Computed values

According to r2SCAN+U, CaCuIrO5 (P-1) has a magnetic moment per atom of 0.00 μ_B/atom.
At the r2SCAN+U+rVV10 level, ordered Cs0.5Na0.5FeBr4 (P-1) shows a magnetic moment per atom of 0.00 μ_B/atom.
At the r2SCAN+rVV10 level, AlRhSe3 (R3m) shows a magnetic moment per atom of 0.00 μ_B/atom.
At the r2SCAN+rVV10 level, Fr2FeTe2 (Ibam) shows a magnetic moment per atom of 0.00 μ_B/atom.
At the r2SCAN+U level, Cs2UCl4F2 (P-1) shows a magnetic moment per atom of 0.22 μ_B/atom.
At the r²SCAN level, Nb3Rh7 (Cmmm) shows a magnetic moment per atom of 0.00 μ_B/atom.
At the r²SCAN level, Ti4NbPd3 (P4/mmm) shows a magnetic moment per atom of 0.00 μ_B/atom.
According to r²SCAN, Y6InAl (P4/mmm) has a magnetic moment per atom of 0.40 μ_B/atom.
At the r²SCAN level, ZnPuF5 (C2/c) shows a magnetic moment per atom of 0.00 μ_B/atom.
According to DFT-LDA, Ru2IrCo3Ni2 (Pmmm) (-1.5% equibiaxial strain in (001)) has a magnetic moment per atom of 0.56 μ_B/atom.
At the r2SCAN+U level, Ag3BiRu2(SO4)6 (C2) shows a magnetic moment per atom of 0.00 μ_B/atom.
According to PBE0, YNi2B2C (I4/mmm) has a magnetic moment per atom of 0.00 μ_B/atom.